1. Rb₂LiTaTe₄ in Fddd, no. 70: r2SCAN+rVV10 Te 5p electron count per atom (filled states) 4.7, occupied Te 5p band centre relative to the VBM -1.83 eV
2. MnSb₄ in C2/m, no. 12: r2SCAN+rVV10 Mn 3d electron count per atom (filled states) 5.6, band center ε_3d − EF of occupied Mn states -3.40 eV, Sb 5s electron count per atom (filled states) 1.8, band center ε_5s − EF of occupied Sb states -9.63 eV, Sb 5p electron count per atom (filled states) 3.4, band center ε_5p − EF of occupied Sb states -3.31 eV